First-principles data

BaLa3Pd (Pm-3m), lattice parameters set to BaSr3Pd values by DFT-LDA → near-Fermi-level density of states (DOS, window half-width ≈ 0.2 eV) 2.415 states/eV per atom
CuAuZnAl (F-43m) by r2SCAN meta-GGA → plasma energy ħω_p 8.37 eV, root mean square (RMS) electron velocity on the Fermi surface 14.6 ×10⁵ m/s, resistivity–mean free path product (ρλ) 10.3 ×10⁻¹⁶ Ω m²
Pr2BC (C2/m) by r²SCAN+rVV10 → vertical distance between the top and bottom atoms of a layer 3.37 Å, bulk layer spacing d 6.72 Å, nearest atom-pair distance across the interlayer gap 4.33 Å
SrZnO2 (Pnma), absolute temperature 300 K by r2SCAN meta-GGA → lattice thermal conductivity κ_L in the a direction 5.3 W/m-K, b-direction phonon thermal conductivity k_ph 6.5 W/m-K, c-axis phonon thermal conductivity k_ph 3.9 W/m-K
Tl2PbCrCl6 (P-1) by r²SCAN+U+rVV10 → electron effective mass along [100] 2.5 m₀, conduction-band effective mass at 6° to the b direction 12 m₀
Se (Cmme), at 6 GPa by r²SCAN+D3(BJ) → near-Fermi-level density of states (DOS, window half-width ≈ 0.4 eV) 0.515 states/eV per atom
CaMn2Si2C (P4/mmm) by r2SCAN meta-GGA → abs. cross section per particle volume (small sphere in water, 400–700 nm) 16 μm²/μm³, abs. cross section per particle volume (small sphere in water, 700–1350 nm) 4.7 μm²/μm³
LaTh3N4 (Cmmm) by the Boltzmann equation for a metal (on r²SCAN's electron-phonon coupling, with PBEsol's spin-orbit correction) → r2SCAN electron mean free path at 300 K, including any spin-orbit correction 5.4 nm, ρ_ph(300 K) from r2SCAN with any SOC correction 27.38 micro-ohm cm, r2SCAN resistivity of a square wire of width 8 nm at 300 K, including any spin-orbit correction 39.5 micro-ohm cm, electron momentum relaxation time at 300 K (Drude model) 7.5 fs, ratio of worst-direction to best-direction resistivity in r2SCAN, after any SOC correction 1.12, phonon-limited resistivity at 300 K along the most conductive direction (r2SCAN, with any spin-orbit correction) 25.96 micro-ohm cm
CrMn2Ir (P4/mmm) by r2SCAN meta-GGA → ⟨ε_2^inter⟩ (800–2500 nm) 24
Hf2Au (I4/mmm), (103) slab by r2SCAN meta-GGA → surface energy 1.8 J/m2
RaZrN2 (P4/nmm) by HSE06 hybrid DFT → calculated minimum direct band gap 2.03 eV, calculated band gap including spin-orbit coupling 1.85 eV, calculated spin-orbit-corrected direct band-gap energy 1.90 eV
Tl2SrCdF6 (Pmma) by r²SCAN+U, scaled to measurement → r²SCAN+U emission energy E_em of Mn²⁺ 2.11 eV
Cd4Se3S (Pmn2_1) by r²SCAN+rVV10 → P_s 49.9 μC cm⁻², upper limit of the energy barrier to polarisation reversal 84.1 meV per atom, potential-well depth of the polar phase (upper limit) 84.1 meV per atom, upper limit of the intrinsic coercive field 23.6 MV/cm, energy difference ΔE (non-polar reference minus polar structure) 84.1 meV per atom
YZr5Si5O20(PO4) (C222) by r2SCAN meta-GGA → E_form -3.4 eV per atom
SiO2(101) (I-42d)/ZrSiO4(110) (I4_1/amd) by r²SCAN+rVV10 with HSE06 band edges → band offset VBM(SiO2) − VBM(ZrSiO4) -0.13 eV, band offset CBM(SiO2) − CBM(ZrSiO4) 1.21 eV
CuGa2(SeO3)4 (P21/c) by r²SCAN+U+rVV10 → V/N 13 Å^3/atom
Li2Ba2BiSb (Imma) by TM (remark: doubtful: it includes the strain energy of another functional's geometry) → E_form -0.9 eV per atom
Ca2BiSbO6 (R-3) by r2SCAN meta-GGA → strongest infrared line wavenumber 362 cm^-1, integrated intensity of the strongest infrared absorption band 3176 km/mol, total infrared absorption intensity 9741 km/mol, highest infrared-active longitudinal optical mode frequency 679 cm^-1
MgIn2ZnF6 (Fm-3m) by r2SCAN meta-GGA → V/N 14 Å^3/atom
Ti5Ru4Zn (P4/mmm) by r2SCAN meta-GGA → electron–phonon mass-enhancement parameter λ 0.13, relative contribution of the three lowest phonon branches to λ 11 %, superconducting transition temperature 0.00 K, superconducting Tc from anisotropic theory 0.00 K, renormalized Sommerfeld coefficient γ_0(1 + λ_ep) 6.0 mJ/(K² mol of formula units), N_↑(E_F) + N_↓(E_F) 0.23 per eV per atom
Pt12AlSn3 (P4/mmm), Mössbauer signal from 119Sn nuclei by r2SCAN meta-GGA → mean isomer shift δ with respect to CaSnO3 or SnO2 1.44 mm/s
Mg3TeSe2 (Cc), at 300 K by r²SCAN+rVV10 → lattice thermal conductivity 9.6 W/m-K, lattice thermal conductivity without isotope scattering 10 W/m-K, lattice thermal conductivity at a grain size of 100 nm 4.7 W/m-K, lattice thermal diffusivity (D_lat) 7.1 mm²/s, isochoric heat capacity Cv 1.35 MJ/(m³ K), heat-capacity-weighted anharmonic phonon linewidth as a percentage of frequency 0.70
Cr2FeCo9 (P4/mmm) by r2SCAN meta-GGA → ε_2 at 3 eV excluding the intraband (Drude) term 19, ε_2 at 5 eV excluding the intraband (Drude) term 5.3
MgLa2Ag (Fm-3m) by r2SCAN meta-GGA → ρ 5.730 g cm⁻³, mean nearest-neighbor separation 3.379 Å, unit-cell parameter a 7.804 Å, average nearest-neighbor distance at the 8-coordinate La site 3.379 Å
BaCuBSe3 (C2/m) by HSE06 hybrid DFT → calculated E_g 1.6 eV
paramelaconite (Cu4O3), r2SCAN-optimized structure by B3LYP → calculated E_g 2.6 eV [measured: Cu4O3 (paramelaconite, I41/amd): optical gap 1.75 eV (298 K, approximate, sputtered film, direct allowed transition assumed, Tauc plot)]
Ag2GeTe3 (Cc), (001) slab by r²SCAN+rVV10 (remark: may be polar) → surface energy 0.5 J/m2
LaCuZn2Al (Imm2) by GGA-PBEsol → v_L (polycrystal) 4.340 km s⁻¹, aggregate shear-wave velocity V_S 2.091 km s⁻¹, elastic Debye temperature θ_D 264.4 K
FrTaF6 (R-3) by r2SCAN meta-GGA → energy above the ground-state hull 0.0 meV per atom, ρ 5.63 g cm⁻³, formation enthalpy with spin-orbit coupling -3.513 eV per atom
FeNi4 (I4/m) by r2SCAN meta-GGA → magnetization μ_0M (r2SCAN) 1.26 T, anisotropy field μ0H_A (self-consistent r2SCAN) 1.0 T, (BH)max upper limit (r2SCAN, self-consistent) 316 kJ/m³, self-consistent magnetic hardness factor κ at the r2SCAN level 0.62
Ta5Cr4Ru (P4/mmm) by r2SCAN meta-GGA → ρλ product along the least favorable axis 25.0 ×10⁻¹⁶ Ω m²
La2TaS6 (P2_1/c) by r2SCAN meta-GGA → calculated E_g 0.0 eV